Formula  Space group  Case  Functional  Result
AlAu3O6  C2/m  -0.5% uniaxial strain along [010]  HSE06  computed minimum vertical band gap 2.728 eV; strain energy E_s 0.262 meV/atom; uniaxial stress (+ tensile, − compressive) -1.259 GPa
InSiTe  R-3m  hole carriers  HSE06+SOC  Seebeck coefficient at 600 K and a carrier concentration of 1e+18 cm⁻³ 470 uV/K; Seebeck coefficient at 600 K and a carrier concentration of 1e+19 cm⁻³ 276 uV/K; Seebeck coefficient at 600 K and a carrier concentration of 1e+20 cm⁻³ 112 uV/K
MnAl2TeO8  Cmmm  -  r²SCAN+U and HSE06  centre of the most intense infrared absorption band 503 cm^-1; IR intensity of the most intense mode 3374 km/mol; total infrared absorption intensity 11681 km/mol; ω_LO,max 875 cm^-1
PbZr0.25Hf0.75O3  Pbam  chemically disordered alloy  r2SCAN  ΔE_f -2.75 eV atom⁻¹
ordered TiI1.5Br0.5  Pmn21  -  r²SCAN+U+rVV10  ΔE_f -1.12 eV atom⁻¹
SrEuGe2N4  I-4  -  r2SCAN  E_above_hull 37 meV/atom; E_coh per atom 4.57 eV atom⁻¹; density 6.44 g/cc
Ce2Pt4ZnPb3  P-4m2  -  LDA  average DOS within approximately ±0.2 eV of the Fermi level 2.439 states/eV per atom; spin polarization P close to the Fermi level 64.92 %; largest atomic spin magnetic moment 0.606 μ_B
HfVSi2O7  C2  -  HSE06  computed band gap 3.52 eV
Ba6Lu2W3O18  R-3m  -  r2SCAN  compression modulus 123 GPa
K2MgGeS4(100) surface  C2  thickness t = 3.5 Å  HISS+SOC  computed minimum vertical band gap 3.667 eV
NbWSnS6  -  two-dimensional crystal  LDA  work function Φ 6.00 eV
α-BiTaO4 (010) deposited on palmierite-type Ba3V2O8 (0001)  -  -  r²SCAN+rVV10  W_sep 0.837 J/m^2; shortest interatomic distance across the interface 2.26 Å; interfacial dipole shift 0.680 eV